InAl2 (Cmcm) / DFT-PBE / cell volume V (12 atoms): 251.1 Å³ / volume per atom: 20.93 Å³
AuPd<sub>2</sub>Zr (I4/mmm, no. 139) / DFT-PBEsol / cell volume V: 130.6 Å³ / number of atoms in the cell: 8 / volume per atom: 16.32 Å³